Simulation summary

r²SCAN predicts that SnIn4Mg3 in C2/m has an E_above_hull of 112 meV per atom, a cohesive energy Ec of 2.28 eV atom⁻¹, a Fermi-level density of states of 0.44 per eV per atom, a bare Sommerfeld coefficient of 8.24 mJ/(mol K²), a mass per unit volume of 5.36 g/cc and an E_form (SOC) of -0.030 eV atom⁻¹.